DFT results

Crystal  Symmetry  System  Theory  Hopping energy barrier E_hop [eV]
MgS2O7  P-1, No. 2  self-trapped electron polaron  DFT-r2SCAN  1.63